Calculated properties

Compound & Space group & System & Functional & Remark & Result \\
\hline
Ni$_{18}$Co$_5$O$_{24}$ & P$\bar{3}$m1 & - & r²SCAN+U & - & shear modulus 99 GPa; Young's modulus 256 GPa \\
ScAlO$_3$ & P2$_1$/m & temp. 300 K & DFT (r2SCAN) & - & frequency below which heat is carried (50%) 97 cm-1; frequency below which heat is carried (90%) 253 cm-1 \\
Hf$_3$N$_4$ & C2/m & holes & r²SCAN with spin–orbit coupling & The undoped crystal's own electrons and holes change the coefficient by 10 μV/K or more up to 10¹⁸ per cm³ at 900 K, and the second set's often at heavier doping and lower temperature too. Those values hang on the gap, and on giving electrons and holes the same relaxation time. r2SCAN usually makes a gap too narrow. HSE06 gives these bands a gap of 1.88 eV & Seebeck coefficient at 600 K (doping 1e+18 per cm³) 686 μV/K; Seebeck coefficient at 600 K (doping 1e+19 per cm³) 488 μV/K; Seebeck coefficient at 600 K (doping 1e+20 per cm³) 293 μV/K; Seebeck coefficient at 600 K (doping 1e+21 per cm³) 125 μV/K \\
GaAlN2 & P4/nmm & - & DFT (PBEsol) & - & lowest optical phonon at the zone centre (negative if imaginary) 157.0 cm⁻¹; mean lattice thermal conductivity at 300 K 18.20 W/(m K); lattice thermal conductivity across the c axis at 300 K 20.26 W/(m K); lattice thermal conductivity along the c axis at 300 K 14.06 W/(m K); mean lattice thermal conductivity at 300 K with a single isotope of each element 18.29 W/(m K) \\
Y4PdTe & Pnma & - & DFT (r2SCAN) & - & magnetic moment 0.3 μB/atom \\
Na$_3$VO$_4$·3H$_2$O & R3 & - & DFT (r2SCAN) & signs depend on the cell's orientation & ions' part of the Pockels coefficient (r22) -1.71 pm/V; ions' part of the Pockels coefficient (r33) -1.63 pm/V; ions' part of the Pockels coefficient (r11) -1.29 pm/V; ions' part of the Pockels coefficient (r51) -0.13 pm/V; ions' part of the Pockels coefficient (r41) 0.38 pm/V; ions' part of the Pockels coefficient (r13) -0.30 pm/V \\
ordered Mg$_{0.2}$Zn$_{0.8}$O & C2/m & - & lattice dynamics at Γ (perturbation theory in HSE06, with r²SCAN's k-mesh correction) & - & lowest optical vibration at Γ 128 cm⁻¹; highest vibration at Γ, without the longitudinal shift 540 cm⁻¹ \\
Sr$_5$Pd$_2$Sn & Fmmm & neutral interstitial Sn, cell size N$_{atoms}$ = 32 & r²SCAN+D3(BJ)-ATM & doubtful: a label or description may not fit the structure that was computed & density of states within about 0.4 eV of the Fermi level 0.507 states/eV per atom \\
Nb$_2$WO$_6$ & P4$_2$/mnm & - & r²SCAN+U shifted to the HSE06 gap & - & refractive index at 589 nm (across c) 2.74; refractive index at 589 nm (along c) 2.30 \\
TiPt2Al & P4/mmm & - & rMS-RPBEl & - & density of states within about 0.2 eV of the Fermi level 0.630 states/eV per atom; mean Fermi velocity 3.857 10⁵ m/s \\
Sc$_4$Pt$_2$In$_5$ & P2/m & - & DFT (r2SCAN) & - & electrons per atom (filled shells, In 5p) 2.3; band centre from the Fermi level (filled shells, In 5p) -2.74 eV \\
MnSiF$_6$ & R$\bar{3}$ & - & r²SCAN+U & - & magnetic moment 0.0 μB/atom \\
monoclinic HfO2 & P21/c & Ca on Hf's site next to Sc on Hf's site & hybrid DFT (HSE06) & the host may rearrange around Ca_Hf–Sc_Hf(0); the host may rearrange around Ca_Hf(0) & binding energy (positive if they attract) (Ca_Hf(0) + Sc_Hf(0) → Ca_Hf–Sc_Hf(0)) 0.84 eV \\
Fe$_3$N$_2$ & Pnma & - & DFT (r2SCAN) & doubtful & volume 9 Å³/atom \\
Ca$_4$Ta$_4$SO$_{13}$ & P1 & short dopant–dopant distance & hybrid DFT (HSE06) & - & calculated widest gap near the Fermi level 2.803 eV; calculated gap between filled and empty levels 2.803 eV; interaction energy of the pair (negative for attraction) -0.555 eV \\
C12H22N2O3S & Pc & - & r²SCAN+rVV10 & - & energy above hull 112 meV/atom; cohesive energy 4.42 eV/atom; density 1.34 g/cm³ \\
monoclinic Nb$_2$Se$_3$(10$\bar{1}$) deposited on HfO$_2$(010) [Pbca], coincidence cell 2 & - & - & r²SCAN+rVV10 & - & shortest distance across 2.38 Å; interface dipole -0.0480 eV \\
Zr4CN2 & I-4m2 & on the lattice of Nb4CN2 & SOGGA & - & density of states within about 0.2 eV of the Fermi level 0.585 states/eV per atom \\
Ag$_2$PO$_3$F & C2/c & - & r²SCAN with HSE06 band edges & only lower bounds & p type limit above valence band 0.33 eV; n type limit below conduction band 0.73 eV \\
BiZn2VO6 & P-1 & Bi on Zn's site, site 2i at 0.28 0.91 0.59 & r²SCAN with HSE06 band edges & further charges may be stable & zero phonon line (electron capture at charge +2) 3.14 eV; relaxation energy (electron capture at charge +2) 0.73 eV; mean phonon energy (electron capture at charge +2) 66 meV; lower bound on the Huang Rhys factor (electron capture at charge +2) 11.2; classical barrier to nonradiative capture (electron capture at charge +2) 1.98 eV; emission peak if radiative (electron capture at charge +2) 2.41 eV \\
WMo$_2$Te$_2$Se$_2$S$_2$ & P3m1 & - & r²SCAN+rVV10 & - & density 7.19 g/cm³ \\
Sr$_2$PtAl$_7$ & P$\bar{4}$m2 & - & DFT (r2SCAN) & - & states at the Fermi level 0.34 per eV per atom \\
CsC3ON3 & P21/c & - & DFT (r2SCAN) & - & gap slope with pressure -112 meV/GPa; calculated gap slope with log volume 1.08 eV; calculated least direct gap slope with log volume 0.93 eV; hydrostatic bulk modulus 9.7 GPa \\
YbNb$_3$O$_6$ & P6$_3$22 & - & DFT (r2SCAN) & - & formation energy -2.9 eV/atom \\